{"compound": "Sr₃MoO₆", "space_group": "C2/m", "system": "-1.5% uniaxial strain along [010]", "method": "GW (G0W0 from r2SCAN)", "computed smallest direct gap [eV]": 4.171}
{"compound": "ZnGa₄P₄S", "space_group": "R3m", "method": "optB88-vdW", "computed smallest direct gap [eV]": 1.545}